First-principles data

Task: estimate the r2SCAN+rVV10 result for α-NaFeO2-type KBiS₂.
Answer: rms displacement of K along c at 298 K 0.119 Å, root-mean-square displacement of potassium perpendicular to the c axis at 298 K 0.130 Å, rms displacement of Bi along c at 298 K 0.115 Å, root-mean-square displacement of bismuth perpendicular to the c axis at 298 K 0.107 Å, rms displacement of S along c at 298 K 0.103 Å and root-mean-square displacement of sulfur perpendicular to the c axis at 298 K 0.110 Å

Task: estimate the PET-MAD-S 1.6 (machine-learned potential) result for Sr₂MgBi₂ (Cmc2₁, orthorhombic).
Answer: shear modulus (VRH average) 17.90 GPa, Hill Young's modulus EH 43.87 GPa, Poisson's ratio (Voigt–Reuss–Hill average) 0.226, longitudinal wave speed cL in a polycrystal 2.984 km s⁻¹, vt (polycrystal) 1.776 km s⁻¹ and elastic Debye temperature θD 177.1 K

Q: What does DFT-r2SCAN give for Lu₂BeSiO₆ (P2₁/c, monoclinic)?
A: The average volume per atom is 9.2 A^3/atom.

Task: estimate the r2SCAN+rVV10 result for amorphous Si–As–Se (45 at.% Si, 6 at.% As and 49 at.% Se) (remark: a learned potential made the glass; its conductivities tend to be high).
Answer: Cahill–Pohl κ_min at 300 K 0.41 W/mK, high-T Cahill-Watson-Pohl minimum thermal conductivity 0.42 W/mK, longitudinal speed of sound 3.29 km s⁻¹ and S-wave velocity 1.86 km s⁻¹